{"formula": "ZnZrO3", "sg": "No. 29", "xc": "DFT (r2SCAN)", "density [g/cm^3]": 6.02, "ΔE vs. competing phases [meV per atom]": 62, "atomisation energy per atom [eV atom⁻¹]": 5.97}
{"formula": "ScMn4Si2", "sg": "No. 136", "xc": "DFT (r2SCAN)", "density [g/cm^3]": 5.22, "ΔE vs. competing phases [meV per atom]": 34, "atomisation energy per atom [eV atom⁻¹]": 4.17, "density of states at the Fermi level [per eV per atom]": 0.60}
{"formula": "Sr2ZnO2(SO4)", "sg": "No. 29", "xc": "DFT (r2SCAN)", "density [g/cm^3]": 4.22, "atomisation energy per atom [eV atom⁻¹]": 4.87}
{"formula": "Sc2InTe", "sg": "No. 166", "xc": "DFT (r2SCAN)", "density [g/cm^3]": 5.46, "ΔE vs. competing phases [meV per atom]": 129, "atomisation energy per atom [eV atom⁻¹]": 4.00, "density of states at the Fermi level [per eV per atom]": 0.47}
{"formula": "bcc Fe", "case": "under biaxial strain of +3% in the (110) plane", "xc": "DFT (PBEsol)", "density [g/cm^3]": 8.283, "average distance from each atom to its closest neighbor [Å]": 2.400, "shortest Fe nearest-neighbour distance [Å]": 2.400, "distance from iron to the furthest atom in its first coordination sphere [Å]": 2.484, "strain perpendicular to the (110) plane [%]": -2.244, "experiment": "unstrained Fe (α (bcc), Im-3m): density = 7.86 g/cm³"}
{"formula": "Rb2Ga2Se3", "sg": "C2/m", "xc": "r2SCAN+rVV10", "density [g/cm^3]": 4.41, "ΔE vs. competing phases [meV per atom]": 11, "atomisation energy per atom [eV atom⁻¹]": 3.33}
{"formula": "Pt3Ge5", "sg": "No. 123", "xc": "DFT (r2SCAN)", "density [g/cm^3]": 10.81, "ΔE vs. competing phases [meV per atom]": 298, "atomisation energy per atom [eV atom⁻¹]": 4.64, "density of states at the Fermi level [per eV per atom]": 0.48}
{"formula": "K3SnTe3", "sg": "No. 12", "xc": "r2SCAN+rVV10", "density [g/cm^3]": 3.70, "ΔE vs. competing phases [meV per atom]": 6, "atomisation energy per atom [eV atom⁻¹]": 2.94, "experiment": "K3SnTe3 (monoclinic): density = 3.66 g/cm³ (X-ray density)"}
{"formula": "MgSi8C8", "sg": "No. 187", "xc": "DFT (PBEsol)", "density [g/cm^3]": 3.18, "ΔE vs. competing phases [meV per atom]": 27}
{"formula": "La6PdSb2", "sg": "P-62m", "xc": "r2SCAN+rVV10", "density [g/cm^3]": 6.96}
{"formula": "Mg3B2N4", "sg": "P-6", "xc": "DFT (r2SCAN)", "density [g/cm^3]": 2.52, "ΔE vs. competing phases [meV per atom]": 183, "atomisation energy per atom [eV atom⁻¹]": 5.02}
{"formula": "Ta2MoTe6", "sg": "No. 8", "xc": "r2SCAN+rVV10", "density [g/cm^3]": 8.46}
{"formula": "Sr2LaN2", "sg": "No. 166", "xc": "r2SCAN+rVV10", "density [g/cm^3]": 4.59, "ΔE vs. competing phases [meV per atom]": 12, "atomisation energy per atom [eV atom⁻¹]": 4.60, "density of states at the Fermi level [per eV per atom]": 0.17}
{"formula": "TcMn3Po4", "sg": "No. 50", "xc": "r2SCAN+rVV10", "density [g/cm^3]": 7.71, "ΔE vs. competing phases [meV per atom]": 178, "atomisation energy per atom [eV atom⁻¹]": 3.43}
{"formula": "TaCo4Al5", "sg": "No. 123", "xc": "DFT (r2SCAN)", "density [g/cm^3]": 7.453, "average distance from each atom to its closest neighbor [Å]": 2.484, "a-axis length [Å]": 2.828, "c-axis length [Å]": 15.37, "mean bond length between the Co site and its 8 nearest neighbours [Å]": 2.448}
{"formula": "Pb2HgSSe2", "sg": "I4mm", "xc": "DFT (r2SCAN)", "density [g/cm^3]": 8.310, "average distance from each atom to its closest neighbor [Å]": 2.824, "a-axis length [Å]": 4.265, "c-axis length [Å]": 17.69, "mean bond length between the Hg site and its 6 nearest neighbours [Å]": 2.933}
{"formula": "Ba2Ir3InSn4", "sg": "No. 115", "xc": "DFT (r2SCAN)", "density [g/cm^3]": 9.72}
{"formula": "Mn3Co2", "sg": "No. 166", "xc": "DFT (r2SCAN)", "density [g/cm^3]": 7.61, "ΔE vs. competing phases [meV per atom]": 85, "atomisation energy per atom [eV atom⁻¹]": 3.95, "density of states at the Fermi level [per eV per atom]": 0.71}
{"formula": "Pt3Si", "sg": "Pnma", "xc": "DFT (r2SCAN)", "density [g/cm^3]": 17.17, "ΔE vs. competing phases [meV per atom]": 72, "atomisation energy per atom [eV atom⁻¹]": 5.96, "density of states at the Fermi level [per eV per atom]": 0.23, "experiment": "density = 17.19 g/cm³ (β, CFe3 type)"}
{"formula": "SrHf2CoP4", "sg": "No. 166", "xc": "DFT (r2SCAN)", "density [g/cm^3]": 6.79, "ΔE vs. competing phases [meV per atom]": 92, "atomisation energy per atom [eV atom⁻¹]": 5.20, "density of states at the Fermi level [per eV per atom]": 0.26}
{"formula": "Co2TiGe", "sg": "No. 225", "xc": "DFT (r2SCAN)", "density [g/cm^3]": 8.10, "ΔE vs. competing phases [meV per atom]": -50, "atomisation energy per atom [eV atom⁻¹]": 5.01, "density of states at the Fermi level [per eV per atom]": 0.20}
{"formula": "amorphous Si0.64La0.28Al0.08O1.087N0.488", "xc": "r2SCAN+rVV10", "remark": "a learned potential made the glass", "density [g/cm^3]": 3.959, "Young's modulus (Y) [GPa]": 95.486, "⟨CN_cation⟩": 4.872, "mean bond distance [Å]": 2.039, "formation energy per atom (E_form) [eV atom⁻¹]": -2.608}
{"formula": "amorphous Zr65N35", "xc": "DFT (r2SCAN)", "remark": "a learned potential made the glass", "density [g/cm^3]": 6.418, "⟨CN⟩": 10.245, "mean bond distance [Å]": 2.850, "formation energy per atom (E_form) [eV atom⁻¹]": -1.109}
{"formula": "amorphous Co45Fe28B22Sc5", "xc": "DFT (r2SCAN)", "remark": "a learned potential made the glass", "density [g/cm^3]": 7.46}